Simulation summary

Task: estimate the DFT (PBE) result for antifluorite Na$_{2}$Te (at a pressure of 2 GPa).
Answer: CBM effective mass 0.22 m_e

Measurements on Al2O3 (R-3c) find a static permittivity of 10 (corundum, microwave ceramic).
Task: estimate the DFT (PBE) result for α-Al2O3 [R-3c].
Answer: static dielectric constant ε$_{0}$ 10.8

Task: estimate the hybrid DFT (HSE06) result for hexagonal ordered Cs$_{0.5}$Na$_{0.5}$AgTe [No. 187].
Answer: computed smallest valence-to-conduction band separation at the same k-point 1.07 eV

Q: What does DFT (r2SCAN) give for ThNiSn [P63mc]?
A: The mass density is 9.94 g/cm^3, the energy relative to the most stable decomposition products is 103 meV atom⁻¹, the cohesive energy (E$_{coh}$) is 5.25 eV atom⁻¹ and the Fermi-level density of states is 0.10 per eV per atom.

Q: What does G0W0 with the Bethe-Salpeter equation (from r2SCAN) give for hexagonal Ca(SeH)Br [No. 186]?
A: The computed G0W0+BSE optical gap is 4.95 eV, the energy of the lowest-lying direct excitonic state at the G₀W₀+BSE level is 4.95 eV and the computed binding energy of the exciton associated with the optical gap is 0.83 eV.

Task: estimate the DFT (r2SCAN) result for orthorhombic URe$_{2}$SiC [No. 63].
Answer: volume 15.7 Å³/atom

Experiment gives unstrained PtAl2 (Fm-3m) a band gap of 0 eV (a metal, no gap).
Q: What does DFT (PBEsol) give for fluorite-type PtAl$_{2}$ ((110) plane strained biaxially by +2.4%)?
A: The computed E$_{gap}$ is 0.00 eV.

Task: estimate the DFT-LDA result for rhombohedral C [No. 166] (-3% biaxial strain parallel to (0001), zero out-of-plane strain).
Answer: total energy per atom referenced to zero strain 67.67 meV atom⁻¹ and mean in-plane stress (negative in compression) -43.60 GPa